Simulation summary

Mg₄TaNbN₆ (space group C2); r2SCAN+D3(BJ)-ATM+SOC; cell volume (24 atoms) 247.6 Å³; volume per atom 10.31 Å³
awaruite (FeNi₃); BLYP; cell volume (Z = 1) 46.64 Å³
L10 CoPt (space group P4/mmm); MACE-MPA-0 (machine-learned potential); cell volume (2 atoms) 27.05 Å³
BiTa7O19 (space group P-6c2); r2SCAN meta-GGA; cell volume 673.4 Å³; number of atoms in the cell 54
Ni3S (space group C2/m); SOGGA; cell volume (16 atoms) 180.6 Å³
A15 V₃As (space group Pm-3n); r2SCAN meta-GGA; cell volume 104.1 Å³; number of formula units Z 2
Li₄Co (space group I4/m); r2SCAN meta-GGA; cell volume 159.5 Å³; number of formula units Z 2
B₃GaN₄ (space group P3m1); N12; cell volume 55.78 Å³; number of atoms in the cell 8
MgSnSSe (space group C2/m); r2SCAN+rVV10+SOC; cell volume (Z = 4) 360.5 Å³
ScGe₂ (space group Fddd); r2SCAN meta-GGA; cell volume (24 atoms) 438.5 Å³; volume per atom 18.27 Å³
GeSiO4 (space group C2221); DFT (PBE); cell volume (24 atoms) 365.3 Å³
Pd₂InF₇ (space group P-1); r2SCAN meta-GGA; cell volume 1130 Å³; number of atoms in the cell 80
NiAs-type VS; SevenNet-l3i5 (machine-learned potential); cell volume (4 atoms) 53.33 Å³
TiReS4 (space group P-6m2); rev-vdW-DF2; cell volume 109.6 Å³; number of formula units Z 1
InAlPSb (space group P3m1); DFT-LDA; cell volume (12 atoms) 319.2 Å³
In₃CrNi₂O₆ (space group C2/m); PET-OMat-S (machine-learned potential); cell volume 316.7 Å³; number of formula units Z 2; volume per atom 13.20 Å³
Mg₃ZnSn₂O₈ (space group R-3m); DFT (PBE); cell volume (hexagonal axes) 493.0 Å³; number of atoms in the cell 42
Si₃₁C₃₃ (space group P3m1); r2SCAN meta-GGA; cell volume (64 atoms) 652.2 Å³
VMo3O11F (space group P1); r2SCAN+U; cell volume 417.0 Å³; number of atoms in the cell 32
Mo₂SiGe (space group Pmmm); HSE06 hybrid DFT; cell volume 59.02 Å³; number of formula units Z 1; volume per atom 14.75 Å³
PtPdSi₂ (space group Pmc2₁); r2SCAN meta-GGA; cell volume 119.6 Å³; number of formula units Z 2
LaYO₃ (space group Imma); r2SCAN meta-GGA; cell volume 309.2 Å³; number of formula units Z 4
Hg₄Sn₂S₄TeSe (space group Amm2); PET-OMAD-S (machine-learned potential); cell volume 552.0 Å³; number of formula units Z 2
Sm₄PdCu₃ (space group Pmm2); r2SCAN meta-GGA; cell volume 183.2 Å³; number of formula units Z 1
CdI2-type HfSe₂; PET-OMAD-S+D3(BJ) (machine-learned potential); cell volume (Z = 1) 67.57 Å³
GaPt7 (space group Fm-3m); DFT (PBEsol); cell volume 475.7 Å³; number of atoms in the cell 32
CdZnS2 (space group P-4m2); DFT (PBEsol); cell volume 87.33 Å³; number of formula units Z 1; volume per atom 21.83 Å³
MgAg2SiS4 (space group P-42m); DFT (PBEsol); cell volume (Z = 1) 168.6 Å³
BiSb₃Se₄Te₂ (space group Pm); SevenNet-l3i5+D3(BJ) (machine-learned potential); cell volume 282.4 Å³; number of formula units Z 1; volume per atom 28.24 Å³
Sn₂SSe₃ (space group C2/m); SevenNet-0+D3(BJ) (machine-learned potential); cell volume 581.6 Å³; number of atoms in the cell 24
GeHf₅N₈ (space group I-4); DFT (PBE); cell volume 412.5 Å³; number of formula units Z 2
MgCu₂TiO₄ (space group C2/m); DFT (PBE); cell volume (16 atoms) 186.7 Å³